Simulation summary

[r2SCAN+U] Tl2VF6 (#12): volume of the conventional unit cell (Z = 2) = 286.2 Å³
[DFT (r2SCAN)] YbAg2 (#74): cell volume = 266.9 Å³, number of formula units Z = 4
[DFT (r2SCAN)] Li2Hg2GeTe5 (#1): unit-cell volume = 323.1 Å³, number of formula units Z = 1, volume per atom = 32.31 Å³
[PET-OMat-S (machine-learned potential)] ullmannite-type IrSbS: cell volume V (12 atoms) = 227.1 Å³
[r2SCAN+D3(BJ)-ATM] Ba5SrS5O (#8): unit cell volume = 718.0 Å³, number of atoms in the cell = 24
[r2SCAN+rVV10] La6SiTe5 (C2/m): unit-cell volume = 799.7 Å³, number of formula units Z = 2
[DFT (PBEsol)] elemental tin (#221): unit cell volume (1 atom) = 27.68 Å³, volume per atom = 27.68 Å³
[DFT (PBEsol)] Ga4Br7 (#166): cell volume V (hexagonal axes) = 2003 Å³, number of formula units Z = 6, volume per atom = 30.35 Å³
[DFT (PBEsol)] ScAgS2 (P-3m1): unit cell volume = 73.39 Å³, number of atoms in the cell = 4, volume per atom = 18.35 Å³
[MACE-MPA-0 (machine-learned potential)] Zr2Nb3SiCN3 (#8) (remark: doubtful: it relaxed to a cell whose proportions differ from the given one's by over 8%): conventional cell volume (Z = 2) = 255.8 Å³, volume per atom = 12.79 Å³
[DFT (r2SCAN)] RbAu4In6 (#187): conventional cell volume (Z = 1) = 259.6 Å³, volume per atom = 23.60 Å³
[DFT (r2SCAN)] Ca2C4N4Se3S (P1): volume of the unit cell (14 atoms) = 260.0 Å³, volume per atom = 18.57 Å³